According to DFT-r2SCAN, AsB<sub>2</sub>P (#115) has a refractive indices for light polarised (across c) of 3.010 and a refractive indices for light polarised (along c) of 3.018.
According to DFT-PBEsol, CoPd<sub>3</sub> (#129) has a density of 11.57 g/cm³, a mean distance to the nearest neighbour of 2.591 Å, a lattice constant a of 2.679 Å, a lattice constant c of 15.13 Å and a mean distance from the Pd site to its 12 nearest neighbours of 2.719 Å.
At the r2SCAN + spin-orbit coupling level, LiMg2AtO6 (R3) shows a valence spin splitting of 1 meV and a conduction spin splitting of 0.00 meV.
According to DFT-r2SCAN, Co<sub>2</sub>Ga<sub>3</sub>Y<sub>2</sub> (#12) has a mean Bader charge (Y) of 1.57 e, a mean Bader charge (Co) of -0.90 e and a mean Bader charge (Ga) of -0.45 e.
At the DFT-HSE06 level, CuInSe<sub>3</sub>SnTe (#1) (+1.2% axial strain in the [010] direction) shows a longest distance from Cu to its first shell of neighbours of 2.620 Å and a mean transverse strain of -0.438 %.
According to DFT-r2SCAN, NaBiCrMoO8 (I-4) has a highest NQR line (Mo) of 0.634 MHz.
At the DFT-r2SCAN level, AgCrS<sub>4</sub>Ti (#3) shows a mean Bader charge (Ag) of 0.55 e, a mean Bader charge (Cr) of 1.39 e, a mean Bader charge (Ti) of 1.87 e and a mean Bader charge (S) of -0.95 e.
At the PET-OMat-S (machine-learned potential) level, AlB<sub>4</sub>N<sub>5</sub> (#44) (external pressure of 6 GPa) shows a mean lattice thermal conductivity at 300 K of 170.2 W/(m K) and a mean lattice thermal conductivity at 300 K with a single isotope of each element of 191.8 W/(m K).